Calculated properties

r2SCAN gives Pb15Ti16SnO48 (P4mm) a unit cell volume (Z = 1) of 1062 Å³.